Simulation summary

HSEsol predicts that Ba$_{2}$SnGe (space group Amm2) has a softest optical mode frequency at q = 0 (negative if unstable) of 68.95 1/cm.

r2SCAN + spin-orbit coupling predicts that mobile electrons in AgHg$_{2}$InSe$_{4}$ (space group Cm) (remark: The undoped crystal's own electrons and holes change the coefficient by 10 μV/K or more up to 10¹⁸ per cm³ at 300 K, up to 10¹⁹ at 600 K and up to 10¹⁹ at 900 K, and the second set's often at heavier doping and lower temperature too. Those values hang on the gap, and on giving electrons and holes the same relaxation time. r2SCAN usually makes a gap too narrow. HSE06 gives these bands a gap of 0.23 eV) has a S (300 K, doping 1e+18 cm⁻³) of -46 μV/K, a S (300 K, doping 1e+19 cm⁻³) of -64 μV/K and a S (300 K, doping 1e+20 cm⁻³) of -21 μV/K.

r2SCAN+DMFT at 600 K with a fixed double counting predicts that D03 Fe3Ga (space group Fm-3m) (double counting: fixed, bands: r2scan, kelvin: 600) has a percentage of magnetic-ion-derived states at the poorer edge of the DMFT gap E$_{g}$, reported as 0 if E$_{g}$ is zero or set by a wide band of 0.00 % and a mean persistent Fe moment (DMFT) of 1.39 Bohr magnetons.

r2SCAN gives Sr2MnOS3 (space group P1) a max. atomic moment of 4.23 Bohr magnetons, a saturation magnetization of 0.00 T and an energy by which FM order is favored over the best competing order of -134 meV per magnetic atom.

r2SCAN + spin-orbit coupling predicts that HfSeS (space group P3m1) (remark: The undoped crystal's own electrons and holes change the coefficient by 10 μV/K or more up to 10¹⁸ per cm³ at 900 K, and the second set's often at heavier doping and lower temperature too. Those values hang on the gap, and on giving electrons and holes the same relaxation time. r2SCAN usually makes a gap too narrow. HSE06 gives these bands a gap of 1.28 eV) has an undoped a-axis Seebeck coefficient at 600 K of 23 μV/K, an undoped a-axis Seebeck coefficient at 900 K of -62 μV/K, an intrinsic c-axis thermopower at 600 K of 286 μV/K and an intrinsic c-axis thermopower at 900 K of 372 μV/K.

r2SCAN+U predicts that Fe3OF5 (space group Pmn21) has a maximum local spin magnetic moment μ$_{spin}$ within a sphere of 3.93 Bohr magnetons, a mean spin-splitting energy over the uppermost 1 eV of the occupied bands of 0.000 eV, an average spin splitting in the lowest 1 eV of unoccupied states of 0.00 eV and an E(best non-AM order) − E(best AM order) of 3.4 meV per magnetic atom.

r2SCAN+rVV10 shifted to the HSE06 gap gives K8Bi2Se (space group Immm) a refractive index n (λ → ∞) of 2.54, a high-frequency dielectric constant ε$_{∞}$ of 6.44, a real part of the complex refractive index at 589 nm of 2.93, a long-wavelength refractive-index anisotropy of 0.021, an optical anisotropy Δn (589 nm) of 0.119 and a lowest photon energy with direct absorption coefficient α$_{dir}$ ≥ 1 μm⁻¹ of 0.90 eV.

r2SCAN+rVV10 predicts that the BeSe(100)/Pb$_{3}$O$_{4}$(100) interface has a W$_{sep}$ of 1.34 J/m^2, a minimum interfacial distance of 1.49 Å and a dipole-induced potential shift at the interface of 0.21 eV.

r2SCAN+rVV10 gives Eu$_{4}$OI$_{6}$ (space group P6$_{3}$mc) a magnetic moment on the oxygen atom of -0.09 Bohr magnetons.

SevenNet-0+D3(BJ) (machine-learned potential) gives Li$_{2}$H$_{4}$O$_{2}$BrI (space group Pmm2) a softest optical mode frequency at q = 0 (negative if unstable) of 51.37 1/cm.

r2SCAN predicts that Sc$_{3}$Ni$_{2}$Cu (space group P4/mmm) has a mean Bader atomic volume of scandium of 11.1 Å^3, a mean Bader atomic volume of nickel of 20.8 Å^3 and a mean Bader atomic volume of copper of 21.3 Å^3.

r2SCAN+rVV10 shifted to the HSE06 gap predicts that Li4TmY3Te8 (space group R-3m) has a refractive index at 589 nm (E ⊥ c) of 3.19 and a real part of the refractive index for E ∥ c at 589 nm of 2.95.

r2SCAN with the gap of G₀W₀@r2SCAN, with independent particles predicts that β-silicon carbide (gap: G0W0, wavelength: 193, period: 100, width: 30, height: 150) has a film refractive index at 193 nm of 3.61 and an optical constant k of the film at 193 nm of 0.35.

r2SCAN+rVV10 predicts that In$_{3}$ZrCl$_{7}$ (space group Cm) has a ΔH$_{f}$ of -1.53 eV atom⁻¹.

r2SCAN gives ScPd2Al2 (space group C2/m) a shortest Pd–Al bond length of 2.51 Å and a shortest Sc–Pd bond length of 2.79 Å.

r2SCAN predicts that Mg$_{2}$Sc$_{3}$VS$_{8}$ (space group R$\bar{3}$m) has an electron band mass of 2.10 m_0.

HISS gives CrAl$_{2}$ (space group P6/mmm) (remark: doubtful: the run may have ended in a false, metastable or unconverged electronic or spin state) a softest optical mode frequency at q = 0 (negative if unstable) of -151.2 1/cm.

r2SCAN shifted to the HSE06 gap predicts that CeGdCu$_{2}$O$_{2}$S$_{2}$ (space group P4mm) has a calculated absorption onset relative to the band gap of 0.19 eV, a lowest photon energy with direct absorption coefficient α$_{dir}$ ≥ 10 μm⁻¹ of 4.51 eV, an absorption coefficient at 589 nm from direct transitions of 0.00 per μm and an ideal solar cell efficiency η (thickness L = 0.5 μm, direct absorption) of 7.1 %.

HSE06 predicts that TaPd (space group P4/nmm) (+1.6% [100] uniaxial strain) has a mean density of states in a window of roughly ±0.2 eV centred on E$_{F}$ of 0.371 states/eV per atom, an average electron speed at the Fermi level of 5.909 10⁵ m/s, a strain energy of 2.078 meV/atom and an axial stress under uniaxial loading (tensile positive) of 2.398 GPa.

r2SCAN predicts that Mn$_{2}$InC$_{2}$ (space group Cmmm) (remark: not the ground state; doubtful) has a volume of 12.4 Å^3/atom.

r2SCAN gives the (100) PtNi$_{3}$ surface (space group I4/mmm) (film 3.6 angstroms in thickness) a net spin moment of 0.74 Bohr magnetons per atom.

DD-RSH-CAM gives the point defect v$_{S}$ in MgGa$_{2}$Se$_{2}$S$_{2}$ (space group R$\bar{3}$m) (remark: further charges may be stable) a (+2/0) thermodynamic transition level above the valence band edge of 1.33 eV and a (+2/0) thermodynamic transition level below the conduction band edge of 1.65 eV.

r2SCAN+U predicts that beryllium tungstate (BeWO$_{4}$) (space group I4$_{1}$/a) has a net spin moment of 0.00 Bohr magnetons per atom.

PBEsol predicts that HfScRu (space group Pmmm) has a volume of 18.1 Å^3/atom.

HSE06 gives SbTe$_{5}$ (space group P2/m) (biaxially strained by +2% in the (001) plane) (remark: doubtful: the k-mesh, or the interpolation on it, may be too coarse) a mean density of states in a window of roughly ±0.2 eV centred on E$_{F}$ of 0.355 states/eV per atom.

PBEsol+D3(BJ) predicts that Cd$_{3}$Hg$_{2}$Zn$_{3}$S$_{8}$ (space group P3m1) (at 4.5 GPa) has a calculated direct band gap of 0.655 eV.

r2SCAN predicts that a substitutionally disordered alloy of Mo$_{1.5}$Cr$_{1.5}$Ge (space group Pm$\bar{3}$n) has a mean abs. μ$_{spin}$ in Mo spheres of 0.18 Bohr magnetons and a mean abs. μ$_{spin}$ in Cr spheres of 1.97 Bohr magnetons.

HSE06 predicts that AgMnBr6 (space group No. 12) has a maximum absolute local magnetic moment on Mn (atomic-sphere integration) of 3.95 Bohr magnetons.

r2SCAN gives Na$_{2}$PtS$_{2}$ (space group Immm) a static dielectric constant κ of 12.8.

r2SCAN + spin-orbit coupling gives Al$_{2}$SiS (space group I$\bar{4}$2d) a thermoelectric power of the undoped crystal at 900 K of -406 μV/K.

HSE06 predicts that BaIrRhB$_{2}$ (space group I$\bar{4}$m2) has a ΔH$_{f}$ of -0.64 eV atom⁻¹.

r2SCAN predicts that Sc$_{4}$Hf$_{4}$Zr (space group C2/m) has a resistivity–mean free path product along the worst axis of 46.0 ×10⁻¹⁶ Ω m².